## WPdSi (Pnma)
PBEsol+DMFT results
γ: 2.760 mJ/(mol K²)

## Ta2PdAuAl2 (C2/m)
PBEsol+DMFT results
γ: 8.718 mJ/(mol K²)

## TiCoCu (I4mm), (001)-plane biaxial strain: +1.6%
PBEsol+DMFT results
γ: 11.019 mJ/(mol K²)

## WCo3 (Pmmn), (100) surface, 6.1 Å film
PBEsol+DMFT results
γ: 40.88 mJ/(mol K²)

## rutile VO2 (P4_2/mnm)
PBEsol+DMFT results
γ: 20.739 mJ/(mol K²)

## CuBeSe2 (I-42d), -0.5% uniaxial strain along [110]
PBEsol+DMFT results
γ: 7.960 mJ/(mol K²)

## Ti5VSn2O2 (Amm2)
PBEsol+DMFT results
γ: 23.30 mJ/(mol K²)

## V2CS2 (P-3m1), 2D sheet, 3 layers thick
PBEsol+DMFT results
γ: 4.265 mJ/(mol K²)

## BaLaPd2P2 (P-3m1), (0001)-plane biaxial strain: -3.6%
PBEsol+DMFT results
γ: 3.798 mJ/(mol K²)

## GdRuSi (P4/nmm), (100) surface, 4.2 Å thick
PBEsol+DMFT results
γ: 8.382 mJ/(mol K²)

## Ti2ON (P-62m), 1/1 superlattice
PBEsol+DMFT results
γ: 7.684 mJ/(mol K²)

## NbMoO4 (I-4m2)
PBEsol+DMFT results
γ: 4.896 mJ/(mol K²)

## NiCo6Ge (P-6m2), +1.5% biaxial strain in (0001), no Poisson relaxation
PBEsol+DMFT results
γ: 102.56 mJ/(mol K²)

## RuCo5 (P-62m)
PBEsol+DMFT results
γ: 36.666 mJ/(mol K²)

## PdIrGe (P4/nmm)
PBEsol+DMFT results
γ: 5.061 mJ/(mol K²)

## RuPtNi2Al2 (P4mm), (110) surface, 3.9 Å thick
PBEsol+DMFT results
γ: 9.786 mJ/(mol K²)

## Ta2W2Mo (I4mm)
PBEsol+DMFT results
γ: 6.070 mJ/(mol K²)

## Nb2Fe3Pt3 (Pmmm)
PBEsol+DMFT results
γ: 44.624 mJ/(mol K²)

## MgTi2Au3 (P4/mmm)
PBEsol+DMFT results
γ: 23.280 mJ/(mol K²)

## Ni4CuSe8 (F-43m), (001) surface, 4.9 Å thick
PBEsol+DMFT results
γ: 29.22 mJ/(mol K²)

## WNb2Co (R-3m)
PBEsol+DMFT results
γ: 16.180 mJ/(mol K²)

## hcp Ni
PBEsol+DMFT results
γ: 27.35 mJ/(mol K²)
measured: Ni (Fm-3m): Sommerfeld coefficient 7.02 mJ/(mol K²) (low-temperature specific heat)

## NbO (Pm-3m)
PBEsol+DMFT results
γ: 2.512 mJ/(mol K²)
measured: Sommerfeld coefficient 2.48 mJ/(mol K²) (ordered defect NaCl)

## infinite-layer SrCuO2 (P4/mmm), at 8 GPa
PBEsol+DMFT results
γ: 2.872 mJ/(mol K²)